Calculated properties

Compound; Space group; Method; Result
VCoPo; F-43m; r2SCAN; "unit cell volume (Z = 4) 228.7 Å³; volume per atom 19.06 Å³"
CdPbHg6Se8 (cadmium lead mercury selenide); Pm, #6; PBEsol; "cell volume V 480.0 Å³; number of atoms in the cell 16; volume per atom 30.00 Å³"
PtRuNi2Si4 (platinum ruthenium nickel silicide); Pm, #6; PBE; "unit cell volume 107.5 Å³; number of formula units Z 1"
SO3I2Cl; P-1, #2; HSE06+D3; "unit cell volume 325.6 Å³; number of formula units Z 2"
EuS2 (europium sulfide); Immm, #71; PET-OMat-S (machine-learned potential); "unit cell volume 298.5 Å³; number of formula units Z 4"
Rb2AlS2I; Cccm, #66; HSEsol; unit-cell volume (24 atoms) 777.6 Å³
RbK4AgAs2 (rubidium potassium silver arsenide); R-3m, #166; PBEsol; "cell volume V (hexagonal axes) 770.5 Å³; number of formula units Z 3"
Co4InSn2Sb (cobalt indium tin antimonide); I4/mmm, #139; MACE-MPA-0 (machine-learned potential); "cell volume V 283.9 Å³; number of atoms in the cell 16; volume per atom 17.75 Å³"
InGaAs2; P3m1; SCAN; unit cell volume (4 atoms) 102.2 Å³
urea phase I (CH4N2O); -; rVV10; volume of the unit cell (Z = 2) 141.8 Å³
W4TaN5 (tungsten tantalum nitride); P-6m2, #187; r2SCAN; "unit-cell volume 103.0 Å³; number of atoms in the cell 10"
Bi3SbSeTe5; Cm, #8; r2SCAN+D4; unit cell volume (20 atoms) 678.2 Å³
CdZn3O4 (cadmium zinc oxide); Pmn21, #31; HSE06; "cell volume 206.6 Å³; number of formula units Z 2"
Ti(SeO3)2; P3, #143; r2SCAN+rVV10; conventional cell volume (Z = 1) 119.0 Å³
Rb2In2As2O; C2/m, #12; r2SCAN; "cell volume V 389.1 Å³; number of atoms in the cell 14; volume per atom 27.80 Å³"
HfNb2C2 (hafnium niobium carbide); R-3m, #166; PET-MAD-S 1.6 (machine-learned potential); "cell volume (hexagonal axes) 200.2 Å³; number of formula units Z 3"
CoPt2NiSi4 (cobalt platinum nickel silicide); Pm, #6; PBE; "cell volume V 109.7 Å³; number of atoms in the cell 8"
Mn6BSiGe; P-6, #174; PBEsol; "volume of the unit cell 96.72 Å³; number of atoms in the cell 9; volume per atom 10.75 Å³"
intermetallic MoCr8; I4/mmm, #139; r2SCAN; "volume of the conventional unit cell 211.8 Å³; number of atoms in the cell 18; volume per atom 11.77 Å³"
SnPbGe10 (tin lead germanide); Cm, #8; MACE-MPA-0 (machine-learned potential); "volume of the conventional unit cell 615.8 Å³; number of formula units Z 2"
MgGeO3 ilmenite; -; r2SCAN+rVV10; cell volume V (hexagonal axes, 30 atoms) 288.9 Å³
BaHfN2 (barium hafnium nitride); P4/nmm, #129; B3PW91; "unit cell volume (Z = 2) 142.7 Å³; volume per atom 17.83 Å³"
BaAu2Sb2; P4/nmm; r2SCAN+rVV10; "volume of the unit cell 263.8 Å³; number of formula units Z 2"
Sc3GaN4; R-3m; SevenNet-l3i5 (machine-learned potential); "conventional cell volume (hexagonal axes) 266.2 Å³; number of atoms in the cell 24"